Simulation summary

monoclinic GeAs (C2/m), electrons | HSE06+SOC | Seebeck coefficient at 900 K (doping 1e+18 per cm³) -610 μV/K | Seebeck coefficient at 900 K (doping 1e+19 per cm³) -470 μV/K | Seebeck coefficient at 900 K (doping 1e+20 per cm³) -285 μV/K | Seebeck coefficient at 900 K (doping 1e+21 per cm³) -129 μV/K
beta-Sn2P2O7 (P-1), electrons | r²SCAN+SOC | Seebeck coefficient at 900 K (doping 1e+18 per cm³) -612 μV/K | Seebeck coefficient at 900 K (doping 1e+19 per cm³) -414 μV/K | Seebeck coefficient at 900 K (doping 1e+20 per cm³) -219 μV/K | Seebeck coefficient at 900 K (doping 1e+21 per cm³) -49 μV/K
Li5NBr2 (Immm), positive charge carriers (holes) | HSE06+SOC (remark: The holes are so heavy that they may hop rather than move in bands, which the calculation assumes) | Seebeck coefficient at 900 K (doping 1e+18 per cm³) 902 μV/K | Seebeck coefficient at 900 K (doping 1e+19 per cm³) 704 μV/K | Seebeck coefficient at 900 K (doping 1e+20 per cm³) 505 μV/K | Seebeck coefficient at 900 K (doping 1e+21 per cm³) 307 μV/K
K3NO4 (Pnma), positive charge carriers (holes) | r²SCAN+SOC (remark: The holes are so heavy that they may hop rather than move in bands, which the calculation assumes) | Seebeck coefficient at 900 K (doping 1e+18 per cm³) 898 μV/K | Seebeck coefficient at 900 K (doping 1e+19 per cm³) 700 μV/K | Seebeck coefficient at 900 K (doping 1e+20 per cm³) 501 μV/K | Seebeck coefficient at 900 K (doping 1e+21 per cm³) 302 μV/K
Ca[B(OH)4]2·2H2O (P2/c), positive charge carriers (holes) | HSE06+SOC | Seebeck coefficient at 900 K (doping 1e+18 per cm³) 833 μV/K | Seebeck coefficient at 900 K (doping 1e+19 per cm³) 635 μV/K | Seebeck coefficient at 900 K (doping 1e+20 per cm³) 437 μV/K | Seebeck coefficient at 900 K (doping 1e+21 per cm³) 241 μV/K
Cu2GaAlSe4 (I-4), electrons | r²SCAN+SOC | Seebeck coefficient at 900 K (doping 1e+18 per cm³) -387 μV/K | Seebeck coefficient at 900 K (doping 1e+19 per cm³) -206 μV/K | Seebeck coefficient at 900 K (doping 1e+20 per cm³) -100 μV/K
ordered SrTe0.5S0.5 (R-3m), n-type conduction | HSE06+SOC | Seebeck coefficient at 900 K (doping 1e+18 per cm³) -630 μV/K | Seebeck coefficient at 900 K (doping 1e+19 per cm³) -432 μV/K | Seebeck coefficient at 900 K (doping 1e+20 per cm³) -239 μV/K | Seebeck coefficient at 900 K (doping 1e+21 per cm³) -85 μV/K
sodium bismuth oxide (Na3BiO4) (P2/c), n-type conduction | r²SCAN+SOC | Seebeck coefficient at 900 K (doping 1e+18 per cm³) -532 μV/K | Seebeck coefficient at 900 K (doping 1e+19 per cm³) -335 μV/K | Seebeck coefficient at 900 K (doping 1e+20 per cm³) -156 μV/K
potassium yttrium oxide (KYO2) (R-3m), n-type conduction | r²SCAN+SOC | Seebeck coefficient at 900 K (doping 1e+18 per cm³) -694 μV/K | Seebeck coefficient at 900 K (doping 1e+19 per cm³) -496 μV/K | Seebeck coefficient at 900 K (doping 1e+20 per cm³) -301 μV/K | Seebeck coefficient at 900 K (doping 1e+21 per cm³) -127 μV/K
Ba(BrO3)2 (C2/c), positive charge carriers (holes) | r²SCAN+SOC (remark: The holes are so heavy that they may hop rather than move in bands, which the calculation assumes) | Seebeck coefficient at 900 K (doping 1e+18 per cm³) 850 μV/K | Seebeck coefficient at 900 K (doping 1e+19 per cm³) 651 μV/K | Seebeck coefficient at 900 K (doping 1e+20 per cm³) 453 μV/K | Seebeck coefficient at 900 K (doping 1e+21 per cm³) 253 μV/K
Y2Hf2O5Se2 (I4/mmm), positive charge carriers (holes) | HSE06+SOC | Seebeck coefficient at 900 K (doping 1e+18 per cm³) 576 μV/K | Seebeck coefficient at 900 K (doping 1e+19 per cm³) 378 μV/K | Seebeck coefficient at 900 K (doping 1e+20 per cm³) 188 μV/K | Seebeck coefficient at 900 K (doping 1e+21 per cm³) 76 μV/K
GeSb2Te4 (Pbam), positive charge carriers (holes) | r²SCAN+SOC (remark: The undoped crystal's own electrons and holes change the coefficient by 10 μV/K or more up to 10¹⁸ per cm³ at 300 K, up to 10²⁰ at 600 K and up to 10²⁰ at 900 K, and the second set's often at heavier doping and lower temperature too. Those values, of which some even have their sign reversed, hang on the gap, and on giving electrons and holes the same relaxation time. r2SCAN usually makes a gap too narrow. HSE06 gives these bands a gap of 0.38 eV) | Seebeck coefficient at 900 K (doping 1e+18 per cm³) -21 μV/K | Seebeck coefficient at 900 K (doping 1e+20 per cm³) 155 μV/K | Seebeck coefficient at 900 K (doping 1e+21 per cm³) 101 μV/K
Ag2GaAlSe4 (I-4), holes | r²SCAN+SOC | Seebeck coefficient at 900 K (doping 1e+18 per cm³) 743 μV/K | Seebeck coefficient at 900 K (doping 1e+19 per cm³) 547 μV/K | Seebeck coefficient at 900 K (doping 1e+20 per cm³) 353 μV/K | Seebeck coefficient at 900 K (doping 1e+21 per cm³) 176 μV/K
intermetallic YbCuBi (P6_3mc), positive charge carriers (holes) | r²SCAN+SOC (remark: The undoped crystal's own electrons and holes change the coefficient by 10 μV/K or more up to 10²¹ per cm³ at 300 K, up to 10²¹ at 600 K and up to 10²¹ at 900 K, and the second set's often at heavier doping and lower temperature too. Those values, of which some even have their sign reversed, hang on the overlap, and on giving electrons and holes the same relaxation time. r2SCAN can close a real gap. HSE06 gives these bands no gap) | Seebeck coefficient at 900 K (doping 1e+18 per cm³) -73 μV/K | Seebeck coefficient at 900 K (doping 1e+19 per cm³) -73 μV/K | Seebeck coefficient at 900 K (doping 1e+20 per cm³) -73 μV/K | Seebeck coefficient at 900 K (doping 1e+21 per cm³) -79 μV/K
C9H7NaO7 (P-1), positive charge carriers (holes) | HSE06+SOC | Seebeck coefficient at 900 K (doping 1e+18 per cm³) 728 μV/K | Seebeck coefficient at 900 K (doping 1e+19 per cm³) 530 μV/K | Seebeck coefficient at 900 K (doping 1e+20 per cm³) 331 μV/K | Seebeck coefficient at 900 K (doping 1e+21 per cm³) 128 μV/K
barium tin oxide (Ba4Sn3O10) (I4/mmm), n-type conduction | r²SCAN+SOC | Seebeck coefficient at 900 K (doping 1e+18 per cm³) -509 μV/K | Seebeck coefficient at 900 K (doping 1e+19 per cm³) -312 μV/K | Seebeck coefficient at 900 K (doping 1e+20 per cm³) -129 μV/K
tin sulfide (SnS2) (Fd-3m), positive charge carriers (holes) | r²SCAN+SOC | Seebeck coefficient at 900 K (doping 1e+18 per cm³) 854 μV/K | Seebeck coefficient at 900 K (doping 1e+19 per cm³) 663 μV/K | Seebeck coefficient at 900 K (doping 1e+20 per cm³) 465 μV/K | Seebeck coefficient at 900 K (doping 1e+21 per cm³) 267 μV/K
W2MoS6 (P3m1), holes | r²SCAN+SOC (remark: The undoped crystal's own electrons and holes change the coefficient by 10 μV/K or more up to 10¹⁸ per cm³ at 900 K, and the second set's often at heavier doping and lower temperature too. Those values hang on the gap, and on giving electrons and holes the same relaxation time. r2SCAN usually makes a gap too narrow. HSE06 gives these bands a gap of 1.35 eV) | Seebeck coefficient at 900 K (doping 1e+18 per cm³) 499 μV/K | Seebeck coefficient at 900 K (doping 1e+19 per cm³) 398 μV/K | Seebeck coefficient at 900 K (doping 1e+20 per cm³) 211 μV/K | Seebeck coefficient at 900 K (doping 1e+21 per cm³) 89 μV/K
SrB2O4 (P21/c), holes | HSE06+SOC (remark: The holes are so heavy that they may hop rather than move in bands, which the calculation assumes) | Seebeck coefficient at 900 K (doping 1e+18 per cm³) 865 μV/K | Seebeck coefficient at 900 K (doping 1e+19 per cm³) 666 μV/K | Seebeck coefficient at 900 K (doping 1e+20 per cm³) 468 μV/K | Seebeck coefficient at 900 K (doping 1e+21 per cm³) 269 μV/K
lanthanum vanadium oxide (LaVO4) (P4/nbm), positive charge carriers (holes) | HSE06+SOC | Seebeck coefficient at 900 K (doping 1e+18 per cm³) 869 μV/K | Seebeck coefficient at 900 K (doping 1e+19 per cm³) 671 μV/K | Seebeck coefficient at 900 K (doping 1e+20 per cm³) 472 μV/K | Seebeck coefficient at 900 K (doping 1e+21 per cm³) 274 μV/K
ordered BaSr1.5Ca0.5MgSi2O8 (Pm), n-type conduction | HSE06+SOC | Seebeck coefficient at 900 K (doping 1e+18 per cm³) -529 μV/K | Seebeck coefficient at 900 K (doping 1e+19 per cm³) -333 μV/K | Seebeck coefficient at 900 K (doping 1e+20 per cm³) -156 μV/K
cadmium oxide (CdO) (P6_3mc), positive charge carriers (holes) | r²SCAN+SOC (remark: The undoped crystal's own electrons and holes change the coefficient by 10 μV/K or more up to 10¹⁹ per cm³ at 300 K, up to 10²⁰ at 600 K and up to 10²⁰ at 900 K, and the second set's often at heavier doping and lower temperature too. Those values, of which some even have their sign reversed, hang on the gap, and on giving electrons and holes the same relaxation time. r2SCAN usually makes a gap too narrow) | Seebeck coefficient at 900 K (doping 1e+18 per cm³) -93 μV/K | Seebeck coefficient at 900 K (doping 1e+19 per cm³) -79 μV/K | Seebeck coefficient at 900 K (doping 1e+20 per cm³) 135 μV/K | Seebeck coefficient at 900 K (doping 1e+21 per cm³) 210 μV/K
ordered ZnSnSb0.5As1.5 (C2), n-type conduction | r²SCAN+SOC (remark: The undoped crystal's own electrons and holes change the coefficient by 10 μV/K or more up to 10¹⁸ per cm³ at 600 K and up to 10¹⁹ at 900 K, and the second set's often at heavier doping and lower temperature too. Those values hang on the gap, and on giving electrons and holes the same relaxation time. r2SCAN usually makes a gap too narrow. HSE06 gives these bands a gap of 0.46 eV) | Seebeck coefficient at 900 K (doping 1e+18 per cm³) -115 μV/K | Seebeck coefficient at 900 K (doping 1e+19 per cm³) -181 μV/K | Seebeck coefficient at 900 K (doping 1e+20 per cm³) -150 μV/K
MgPTe3 (C2/m), n-type conduction | r²SCAN+SOC (remark: The undoped crystal's own electrons and holes change the coefficient by 10 μV/K or more up to 10¹⁸ per cm³ at 900 K, and the second set's often at heavier doping and lower temperature too. Those values hang on the gap, and on giving electrons and holes the same relaxation time. r2SCAN usually makes a gap too narrow. HSE06 gives these bands a gap of 1.44 eV) | Seebeck coefficient at 900 K (doping 1e+18 per cm³) -595 μV/K | Seebeck coefficient at 900 K (doping 1e+19 per cm³) -461 μV/K | Seebeck coefficient at 900 K (doping 1e+20 per cm³) -271 μV/K | Seebeck coefficient at 900 K (doping 1e+21 per cm³) -110 μV/K
huntite-type YAl3(BO3)4, positive charge carriers (holes) | HSE06+SOC (remark: The holes are so heavy that they may hop rather than move in bands, which the calculation assumes) | Seebeck coefficient at 900 K (doping 1e+18 per cm³) 968 μV/K | Seebeck coefficient at 900 K (doping 1e+19 per cm³) 769 μV/K | Seebeck coefficient at 900 K (doping 1e+20 per cm³) 571 μV/K | Seebeck coefficient at 900 K (doping 1e+21 per cm³) 373 μV/K
barium yttrium zinc oxide (BaY2ZnO5) (Pnma), positive charge carriers (holes) | r²SCAN+SOC | Seebeck coefficient at 900 K (doping 1e+18 per cm³) 714 μV/K | Seebeck coefficient at 900 K (doping 1e+19 per cm³) 516 μV/K | Seebeck coefficient at 900 K (doping 1e+20 per cm³) 319 μV/K | Seebeck coefficient at 900 K (doping 1e+21 per cm³) 130 μV/K
potassium sodium gallium arsenide (K2NaGaAs2) (Ibam), positive charge carriers (holes) | r²SCAN+SOC | Seebeck coefficient at 900 K (doping 1e+18 per cm³) 764 μV/K | Seebeck coefficient at 900 K (doping 1e+19 per cm³) 574 μV/K | Seebeck coefficient at 900 K (doping 1e+20 per cm³) 376 μV/K | Seebeck coefficient at 900 K (doping 1e+21 per cm³) 189 μV/K
silver indium telluride (AgInTe2) (Pna2_1), n-type conduction | r²SCAN+SOC (remark: The undoped crystal's own electrons and holes change the coefficient by 10 μV/K or more up to 10¹⁸ per cm³ at 900 K, and the second set's often at heavier doping and lower temperature too. Those values hang on the gap, and on giving electrons and holes the same relaxation time. r2SCAN usually makes a gap too narrow. HSE06 gives these bands a gap of 0.85 eV) | Seebeck coefficient at 900 K (doping 1e+18 per cm³) -257 μV/K | Seebeck coefficient at 900 K (doping 1e+19 per cm³) -154 μV/K | Seebeck coefficient at 900 K (doping 1e+20 per cm³) -78 μV/K
SiSe (Cmc2_1), positive charge carriers (holes) | r²SCAN+SOC (remark: The undoped crystal's own electrons and holes change the coefficient by 10 μV/K or more up to 10¹⁸ per cm³ at 600 K and up to 10¹⁹ at 900 K, and the second set's often at heavier doping and lower temperature too. Those values, of which some even have their sign reversed, hang on the gap, and on giving electrons and holes the same relaxation time. r2SCAN usually makes a gap too narrow. HSE06 gives these bands a gap of 1.01 eV) | Seebeck coefficient at 900 K (doping 1e+18 per cm³) -44 μV/K | Seebeck coefficient at 900 K (doping 1e+19 per cm³) 363 μV/K | Seebeck coefficient at 900 K (doping 1e+20 per cm³) 268 μV/K | Seebeck coefficient at 900 K (doping 1e+21 per cm³) 91 μV/K
CaGeF6 (R-3), holes | r²SCAN+SOC (remark: The holes are so heavy that they may hop rather than move in bands, which the calculation assumes) | Seebeck coefficient at 900 K (doping 1e+18 per cm³) 976 μV/K | Seebeck coefficient at 900 K (doping 1e+19 per cm³) 778 μV/K | Seebeck coefficient at 900 K (doping 1e+20 per cm³) 580 μV/K | Seebeck coefficient at 900 K (doping 1e+21 per cm³) 381 μV/K
Mg6Bi2AsN (Fm-3m), electrons | r²SCAN+SOC (remark: The undoped crystal's own electrons and holes change the coefficient by 10 μV/K or more up to 10¹⁸ per cm³ at 900 K, and the second set's often at heavier doping and lower temperature too. Those values hang on the gap, and on giving electrons and holes the same relaxation time. r2SCAN usually makes a gap too narrow. HSE06 gives these bands a gap of 0.39 eV) | Seebeck coefficient at 900 K (doping 1e+18 per cm³) -206 μV/K | Seebeck coefficient at 900 K (doping 1e+19 per cm³) -248 μV/K | Seebeck coefficient at 900 K (doping 1e+20 per cm³) -190 μV/K
Sr4PtTi3O12 (P4/m), holes | HSE06+SOC | Seebeck coefficient at 900 K (doping 1e+18 per cm³) 743 μV/K | Seebeck coefficient at 900 K (doping 1e+19 per cm³) 544 μV/K | Seebeck coefficient at 900 K (doping 1e+20 per cm³) 346 μV/K | Seebeck coefficient at 900 K (doping 1e+21 per cm³) 144 μV/K